First-principles data

r2SCAN run on Ba4Zr3O10 in I4/mmm, #139 finished: cell volume V (34 atoms) = 535.2 Å³
r2SCAN run on NaBaAs in F-43m, #216 finished: volume of the conventional unit cell = 420.3 Å³, number of atoms in the cell = 12
PBEsol run on defect chalcopyrite ZnGa2Te4 in I-4 finished: volume of the unit cell (14 atoms) = 414.2 Å³
r2SCAN+U run on Li2MnTiO4 in I-4m2, #119 finished: unit-cell volume = 153.6 Å³, number of atoms in the cell = 16, volume per atom = 9.600 Å³
PBEsol run on Y4Ti3O12 in R-3 finished: cell volume V (hexagonal axes, 57 atoms) = 634.2 Å³
MACE-MPA-0 (machine-learned potential) run on HfRh2Co in P4/mmm, #123 finished: volume of the conventional unit cell (Z = 1) = 58.96 Å³
r2SCAN run on Co2Ni2Zn in I4/mmm, #139 finished: cell volume V (Z = 2) = 110.6 Å³
PET-MAD-S 1.6 (machine-learned potential) run on HfNb3Si3Ge in Pm finished: unit-cell volume = 127.3 Å³, number of atoms in the cell = 8
PBE0 run on NiAl2GeO6 in R3 finished: unit cell volume (hexagonal axes) = 269.4 Å³, number of atoms in the cell = 30
r2SCAN run on BaZn2SiSn in I4mm, #107 finished: volume of the conventional unit cell = 231.0 Å³, number of atoms in the cell = 10, volume per atom = 23.10 Å³
PBE run on GaAl6PAs6 in Imm2, #44 finished: volume of the unit cell (28 atoms) = 648.8 Å³
SevenNet-0 (machine-learned potential) run on Sn2TeO5 in C2/c finished: conventional cell volume = 479.8 Å³, number of atoms in the cell = 32, volume per atom = 14.99 Å³
AM05 run on SnAs2S2Te2 in I-4m2 finished: unit cell volume = 348.3 Å³, number of formula units Z = 2
vdW-DF-cx run on V2MnNi in P4/mmm, #123 finished: cell volume = 46.89 Å³, number of atoms in the cell = 4, volume per atom = 11.72 Å³
r2SCAN run on MnGa4 in Im-3m, #229 finished: conventional cell volume (Z = 2) = 172.7 Å³
MACE-MPA-0 (machine-learned potential) run on FeMnPdNi in Pmmm, #47 finished: unit cell volume = 52.64 Å³, number of formula units Z = 1
PET-MAD-S 1.6 (machine-learned potential) run on InAl3P2Sb2 in Cmm2, #35 finished: unit-cell volume (16 atoms) = 414.9 Å³
r2SCAN+rVV10 run on KTaSiS5 in P-1, #2 finished: volume of the conventional unit cell (Z = 2) = 374.9 Å³, volume per atom = 23.43 Å³
PBE0 run on Mg8Sc15AlO32 in R-3m, #166 finished: volume of the unit cell (hexagonal axes, Z = 3) = 1976 Å³
SevenNet-0 (machine-learned potential) run on ilmenite-type cobalt metatitanate finished: conventional cell volume (hexagonal axes) = 317.6 Å³, number of formula units Z = 6
r2SCAN run on Sr2Pd2Ag in C2/c, #15 finished: unit cell volume = 487.8 Å³, number of atoms in the cell = 20
PET-OMAD-S (machine-learned potential) run on ZrTaC2 in R3m, #160 finished: volume of the unit cell (hexagonal axes) = 178.5 Å³, number of formula units Z = 3
r2SCAN+U run on copper(II) pyrovanadate in Fdd2, #43 finished: unit cell volume = 1124 Å³, number of atoms in the cell = 88
PBEsol run on Cd6S3Se2Te in P31m, #157 finished: unit-cell volume (12 atoms) = 327.2 Å³
LDA run on ZrIrCoAl in F-43m, #216 finished: unit cell volume = 229.3 Å³, number of formula units Z = 4, volume per atom = 14.33 Å³
r2SCAN run on TiNb2V in P4/mmm, #123 finished: cell volume V = 67.60 Å³, number of atoms in the cell = 4
HSE06 run on Hg7Se3Te4 in R3m, #160 finished: conventional cell volume (hexagonal axes, 42 atoms) = 1377 Å³
r2SCAN run on Cd3SeTe2 in Immm finished: conventional cell volume = 318.3 Å³, number of atoms in the cell = 12, volume per atom = 26.52 Å³
r2SCANh run on Cs3NaGe2Si2 in Pnma, #62 finished: unit-cell volume = 1200 Å³, number of formula units Z = 4
revPBE+D3 run on Heusler Ni2NbGa in Fm-3m finished: unit-cell volume = 204.3 Å³, number of formula units Z = 4
N12 run on AgRu7 in Fm-3m, #225 finished: unit cell volume (32 atoms) = 441.6 Å³
r2SCAN+rVV10 run on CuMg2InSe4 in I-42m, #121 finished: unit cell volume = 401.9 Å³, number of formula units Z = 2